Computed values

Crystal  Space group  Theory  Result  expt.
TbPO4  I41/amd  vdW-DF-cx  unit cell dimension a 6.919 Å; unit-cell edge length c 6.047 Å  a = 6.941, c = 6.07 Å (zircon)
LuSbSe  I4/mmm  DFT (PBEsol)  unit cell dimension a 4.051 Å; unit-cell edge length c 17.32 Å; density 8.780 g/cm³; mean nearest-neighbour distance 2.833 Å  -